DFT results

When 8H-ZnS (P63mc) (-0.8% biaxial strain in the (11-20) plane) is calculated with r²SCAN, the out-of-plane strain ε⊥ for the (11-20) orientation is 0.673 %.
We ran r²SCAN on delafossite YCuO2 (No. 166) (under biaxial strain of +2% in the (11-20) plane) and found that its out-of-plane strain ε⊥ for the (11-20) orientation is -1.572 %.